Computed values

## trigonal CsRb₂I₃ (cesium rubidium iodide) [P3̄m1, No. 164]
r2SCAN results
unit-cell volume (Z = 1): 320.4 Å³

## orthorhombic Sc-Ti-Ru compound ScTi₂Ru₃ [Cmmm, No. 65]
r2SCAN results
unit-cell volume (Z = 2): 179.9 Å³

## orthorhombic Sc₂YN₃ (scandium yttrium nitride) [Pmmn, No. 59]
PET-OMAD-S (machine-learned potential) results
unit-cell volume (12 atoms): 146.4 Å³

## tetragonal Ti₂VB₂ (titanium vanadium boride) [P4/mbm, No. 127]
rev-vdW-DF2 results
unit-cell volume (Z = 2): 110.1 Å³

## Au2PdIn [P3m1]
PBEsol results
unit-cell volume: 70.36 Å³
number of atoms in the cell: 4

## BiFeO4 [I41md]
r2SCAN results
unit-cell volume: 290.2 Å³
number of formula units Z: 4

## BaHfF6 [R-3]
HSE06 results
unit-cell volume (hexagonal axes): 372.5 Å³
number of atoms in the cell: 24
volume per atom: 15.52 Å³

## monoclinic Ca₄Au₂BiP (calcium gold bismuth phosphide) [P2/m, No. 10]
PET-OMat-S (machine-learned potential) results
unit-cell volume: 203.2 Å³
number of formula units Z: 1

## monoclinic Hf₂TiS₄Se₂ [Cm, No. 8]
r2SCAN+D3(BJ) results
unit-cell volume: 399.0 Å³
number of atoms in the cell: 18
volume per atom: 22.17 Å³

## tetragonal BaSrVO₄ (barium strontium vanadium oxide) [P4/nmm, No. 129]
r2SCAN+U results
unit-cell volume (Z = 2): 200.2 Å³
volume per atom: 14.30 Å³

## tetragonal Zr₂RuGe₂ (zirconium ruthenium germanide) [P4/mbm, No. 127]
r2SCAN results
unit-cell volume: 174.7 Å³
number of formula units Z: 2

## monoclinic Ni-Cu compound NiCu₅ [C2/m, No. 12]
LDA results
unit-cell volume: 127.6 Å³
number of formula units Z: 2

## orthorhombic Nb-Pd compound NbPd [Pmma, No. 51]
rMS-RPBEl results
unit-cell volume: 64.17 Å³
number of atoms in the cell: 4

## monoclinic Y₄HfZrAs₅P [Cm, No. 8]
r2SCAN results
unit-cell volume: 540.5 Å³
number of formula units Z: 2

## IrB [P-6m2]
r2SCAN results
unit-cell volume (Z = 1): 21.52 Å³

## tetragonal FeAgO₄ (iron silver oxide) [I4̄, No. 82]
PBEsol results
unit-cell volume (12 atoms): 170.7 Å³

## tetragonal W-Pt compound W₈Pt [I4/mmm, No. 139]
SevenNet-l3i5 (machine-learned potential) results
unit-cell volume (Z = 2): 293.1 Å³
volume per atom: 16.28 Å³

## orthorhombic La₃SnGe (lanthanum tin germanide) [Fmmm, No. 69]
r2SCAN results
unit-cell volume (40 atoms): 1210 Å³

## orthorhombic Mo₂O₄(PO₄) [P2₁2₁2₁, No. 19]
r2SCAN+U results
unit-cell volume: 601.9 Å³
number of formula units Z: 4
volume per atom: 13.68 Å³

## cubic YFeH₃ (yttrium iron hydride) [Pm3̄m, No. 221]
PBE results
unit-cell volume: 44.25 Å³
number of atoms in the cell: 5

## trigonal AlGa₂SbAs₂ [P3m1, No. 156]
PBEsol results
unit-cell volume (6 atoms): 148.3 Å³

## tetragonal PuRh₂Si₂ (plutonium rhodium silicide) [I4/mmm, No. 139]
r2SCAN results
unit-cell volume (Z = 2): 165.8 Å³

## Lu2HgS4 [Fd-3m]
r2SCAN results
unit-cell volume (Z = 8): 1361 Å³

## rhombohedral CaZrN₂ (calcium zirconium nitride) [R3̄m, No. 166]
r2SCANh results
unit-cell volume (hexagonal axes): 158.6 Å³
number of atoms in the cell: 12

## orthorhombic ZrTiVO (zirconium titanium vanadium oxide) [Immm, No. 71]
r2SCAN results
unit-cell volume (16 atoms): 223.7 Å³

## cubic ordered Sr₀.₅Ca₀.₅Pt₃O₄ [Pm3̄, No. 200]
PBE results
unit-cell volume (16 atoms): 204.0 Å³

## Al5N4As [I-4m2]
PBEsol results
unit-cell volume: 246.0 Å³
number of atoms in the cell: 20

## orthorhombic Fe₂PdNiB₂ (iron palladium nickel boride) [Fmm2, No. 42]
PET-OMat-S (machine-learned potential) results
unit-cell volume: 233.5 Å³
number of atoms in the cell: 24

## tetragonal CuAgHgSnS₄ [I4̄, No. 82]
PBEsol+D3(BJ)+U results
unit-cell volume (16 atoms): 345.3 Å³
volume per atom: 21.58 Å³

## trigonal ordered Al₀.₁₂₅In₀.₈₇₅Te₀.₂₅Se₀.₃₇₅S₀.₃₇₅ [P3m1, No. 156]
LDA results
unit-cell volume: 443.9 Å³
number of atoms in the cell: 16

## GaS [R-3m]
LDA results
unit-cell volume (hexagonal axes): 249.9 Å³
number of atoms in the cell: 12
volume per atom: 20.83 Å³

## orthorhombic ordered Zn₀.₅Cd₀.₅S₀.₅Se₀.₅ [I2₁2₁2₁, No. 24]
PET-OMat-S (machine-learned potential) results
unit-cell volume: 395.6 Å³
number of atoms in the cell: 16